Calculated properties

We ran DFT-r2SCAN on Fe3Rh in P4/mmm and found that its total magnetic moment is 9.63 μB per formula unit.
We ran MS-B86bl on VCo in Pm-3m and found that its magnetic moment is 1.96 μB/formula unit.
We ran DFT-r2SCAN on Pt2CoNi3Cu2Ru8 in I4mm (remark: another spin order may be lower) and found that its total magnetic moment per formula unit is 4.07 μB.
When Ba2CaIrO6 in Fm-3m is calculated with LAK (remark: not the ground state), the net magnetic moment per formula unit is 3.00 μB.
We ran PBE+U on GdMn4P12 in No. 204 (remark: another spin order may be lower) and found that its magnetic moment per formula unit is 2.18 μB.
When Fe3Au in No. 221 is calculated with revPBE (remark: doubtful), the total spin moment per formula unit is 8.19 μB.
When Lu2GeO5 in No. 15 is calculated with DFT-HSE06, the total magnetic moment is 0.00 μB per formula unit.
We ran DFT-r2SCAN on Pt6Mn5Al in No. 12 (remark: not the ground state) and found that its magnetic moment per formula unit is 21.77 μB.
When K2CaY2Se5 in R3m is calculated with r²SCAN+rVV10, the total magnetic moment per formula unit is 0.00 μB.
We ran DFT-r2SCAN on CsBa3Ge4 in Pmmn and found that its magnetic moment per formula unit is 0.00 μB.
We ran r²SCAN+rVV10 on SnTe in No. 221 and found that its magnetic moment is 0.00 μB per formula unit.
We ran DFT-HSE06 on AlBiFe2O6 in No. 146 and found that its net magnetic moment per formula unit is 0.00 μB.
When Cs2Cr3ThO12 in No. 155 is calculated with DFT-r2SCAN, the net moment is 0.00 μB/formula unit.
When Ac5Pt3 in No. 193 is calculated with r²SCAN+rVV10, the magnetic moment is 0.00 μB/formula unit.
We ran r²SCAN+D3 on CePt in No. 63 and found that its magnetic moment per formula unit is 1.0 μB.
We ran DFT-r2SCAN on Mn6PbGaC2 in No. 123 (remark: another spin order may be lower) and found that its magnetic moment per formula unit is 18.17 μB.
We ran r²SCAN+U on FeV2O6 in C2/c and found that its total spin moment is 0.00 μB/formula unit.
We ran DFT-r2SCAN on MgHf5N5 in No. 12 and found that its magnetic moment is 0.00 μB/formula unit.
We ran DFT-PBEsol on FeCoZn in P3m1 (remark: another spin order may be lower) and found that its total spin moment is 3.28 μB per formula unit.
We ran r²SCAN+U on CrTiO4 in No. 109 and found that its total spin moment is 2.00 μB/formula unit.
We ran DFT-r2SCAN on NiRh5Zn4 in P4/mmm and found that its total spin moment is 2.47 μB per formula unit.
We ran OFR2 on LuVO3 in No. 62 and found that its magnetic moment per formula unit is 2.0 μB.
We ran HISS on MnFe2Pt in No. 166 (remark: not the ground state) and found that its magnetic moment is 10.91 μB/formula unit.
When PtNi2 in No. 141 is calculated with DFT-r2SCAN, the total magnetic moment is 2.12 μB per formula unit.
When Sr3VO6 in No. 36 is calculated with DFT-r2SCAN, the total magnetic moment is 0.00 μB/formula unit.
When WV3Se8 in Cm is calculated with r²SCAN+D3(BJ) (remark: other calculations of this phase find no net moment), the total spin moment is 2.63 μB per formula unit.
We ran DFT-r2SCAN on LiCu2P2 in No. 139 and found that its net moment per formula unit is 0.00 μB.
We ran revPBE+D3 on CoGa2O4 in Imma (remark: D3 may have made this false; in its own antiferromagnetic order) and found that its net moment is 0.00 μB/formula unit.
We ran DFT-r2SCAN on Co2Cu5 in No. 139 (remark: another spin order may be lower) and found that its net moment per formula unit is 3.62 μB.
We ran DFT-r2SCAN on La4MgZn in No. 123 and found that its net moment is 1.72 μB/formula unit.
We ran DFT-r2SCAN on Hf2Pt2Cu2InAl in P-4m2 and found that its total magnetic moment is 0.00 μB per formula unit.
When La2GaAlO6 in R-3 is calculated with DFT-HSE06, the total magnetic moment is 0.00 μB/formula unit.